Simulation summary

PbHgF6 [R-3] was studied in r²SCAN, where its shortest Pb–F bond length equals 2.08 Å and its shortest Hg–F bond length equals 2.29 Å.